Calculated properties

According to r2SCAN meta-GGA, LaZrSbO6 [P312] has a mean on site force constant (La) of 142 N/m, a mean on site force constant (Zr) of 359 N/m, a mean on site force constant (Sb) of 583 N/m and a mean on site force constant (O) of 197 N/m. According to r2SCAN meta-GGA, Fe₅CuAl₆ [Cmmm, no. 65] has a bulk modulus of 136 GPa. According to DFT (PBEsol), CaAgI₂Br [C2, no. 5] has a volume of 32.2 Å³ per atom. At the r2SCAN+rVV10 level, BaCeAg₂Br₈ [P1̄, no. 2] shows a field gradient Vzz (Ag) of -9.35 ×10²¹ V/m², a field gradient's asymmetry (Ag) of 0.57, a field gradient Vzz (Ba) of 8.43 ×10²¹ V/m², a field gradient's asymmetry (Ba) of 0.51, a quadrupole coupling size (Ba) of 48.1 MHz and a highest NQR line (Ba) of 25.1 MHz. According to r2SCAN meta-GGA, HfAgAu₂ [Pmmn, no. 59] has a resistivity times mean free path along worst axis of 17.6 ×10⁻¹⁶ Ω m². According to HSE06 hybrid DFT, the (101̄0) Ti₅Ta surface [P6̄2m, no. 189] (d_slab = 8.7 Å) has a calculated band gap of 0.00 eV. According to r2SCAN meta-GGA, HfNiC [P6̄2m, no. 189] has an interband ε2 (3 eV) of 14 and an interband ε2 (5 eV) of 9.8. According to r2SCAN+U+rVV10, CrCl₂F [Immm, no. 71] has a density of 3.13 g/cm³ and an energy above competing phases of 20 meV/atom. At the r2SCAN+rVV10 level, ScPaS4 [C2/m] shows a field gradient Vzz (Sc) of 1.44 ×10²¹ V/m², a field gradient's asymmetry (Sc) of 0.06, a quadrupole coupling size (Sc) of 7.66 MHz, a highest NQR line (Sc) of 1.64 MHz, a field gradient Vzz (Pa) of 25.9 ×10²¹ V/m² and a field gradient's asymmetry (Pa) of 0.29. At the r2SCAN meta-GGA level, Sc4SiS2 [C2/m] shows a volume of 20.2 Å³ per atom. At the r2SCAN with hybrid band edges level, the a-Si₀.₆Al₀.₄O₁.₈/4H-SiC insulator-semiconductor interface (remark: a learned potential made the glass) shows a hole barrier of 3.514 eV. According to r2SCAN meta-GGA, La₃AuSiS₇ [P6₃, no. 173] has an electron Frohlich coupling of 1.78, an electron polaron binding of 57 meV, an electron polaron mass of 1.4 m_e and a mean longitudinal polar phonon of 31 meV.